Computed values

1. β-Sn3N4 [P63/m]: PBEsol unit cell volume 231.9 Å³, number of atoms in the cell 14
2. Zn₂Sn₂C₃ [R3m, No. 160]: PBEsol unit cell volume (hexagonal axes) 301.0 Å³, number of formula units Z 3
3. Fe7RhN [P4/mmm]: r2SCAN unit cell volume (Z = 1) 105.2 Å³
4. Ni₂HfO₅ [Pbam, No. 55]: r2SCAN+U unit cell volume (Z = 4) 312.6 Å³
5. CaPbSn₂Te₄ [P2/m, No. 10]: r2SCAN unit cell volume (8 atoms) 266.5 Å³
6. vysotskite (palladium monosulfide) [P4₂/m, No. 84]: HSEsol unit cell volume 267.5 Å³, number of formula units Z 8
7. NaHgGaF₆ [P3̄1c, No. 163]: r2SCAN unit cell volume (18 atoms) 245.9 Å³
8. Hf2ZrTiSi4 [Pm]: PET-OMAD-S (machine-learned potential) unit cell volume 130.8 Å³, number of formula units Z 1, volume per atom 16.35 Å³
9. tungsten mononitride [Pnma, No. 62]: PBEsol unit cell volume 79.64 Å³, number of atoms in the cell 8
10. Sr₃Sc₂HfO₉ [P3̄m1, No. 164]: PBEsol unit cell volume 206.2 Å³, number of atoms in the cell 15, volume per atom 13.74 Å³
11. SrAg₂AlGe [C2, No. 5]: PET-MAD-S 1.6 (machine-learned potential) unit cell volume (Z = 2) 217.2 Å³, volume per atom 21.72 Å³
12. molybdenum(II) iodide [Cmce, No. 64]: RPBE (remark: it relaxed far from the starting structure) unit cell volume (Z = 24) 3360 Å³
13. Au₂I₄BrCl [Pm, No. 6]: BEEF-vdW unit cell volume 326.6 Å³, number of atoms in the cell 8, volume per atom 40.82 Å³
14. Ti3Ag3Au [Amm2]: PBEsol unit cell volume 459.7 Å³, number of formula units Z 4, volume per atom 16.42 Å³
15. TlCuSe₂ [I4̄2d, No. 122]: r2SCAN unit cell volume 410.7 Å³, number of atoms in the cell 16
16. dititanium trioxide [C2/m, No. 12]: r2SCAN+U unit cell volume (20 atoms) 196.6 Å³
17. PbMgSSe [C2/m, No. 12]: PET-OMat-S (machine-learned potential) unit cell volume (16 atoms) 459.9 Å³
18. Ni₂CuAl [P2/m, No. 10]: MACE-MPA-0 (machine-learned potential) unit cell volume (4 atoms) 46.81 Å³, volume per atom 11.70 Å³
19. InGaSb₂ [Cm, No. 8]: PBE unit cell volume 806.4 Å³, number of formula units Z 6
20. SrCaMn₄Ge₄ [Cmmm, No. 65]: HSEsol unit cell volume 403.8 Å³, number of formula units Z 2
21. In₃AlO₆ [R3, No. 146]: PBE unit cell volume (hexagonal axes) 356.9 Å³, number of formula units Z 3
22. Pd₃Zn₄ [R3̄m, No. 166]: r2SCAN unit cell volume (hexagonal axes) 318.6 Å³, number of formula units Z 3
23. Ge₂Sn₅C [Pmm2, No. 25]: SOGGA unit cell volume 206.3 Å³, number of formula units Z 1
24. BaNb₄O₆ [P4/mmm, No. 123]: r2SCAN unit cell volume 144.4 Å³, number of atoms in the cell 11